Computed values

| compound | symmetry | method | volume of the conventional unit cell (10 atoms) [Å³] |
|---|---|---|---|
| Ru-Ni-Al compound Ru2NiAl2 | No. 107 | r²SCAN | 127.9 |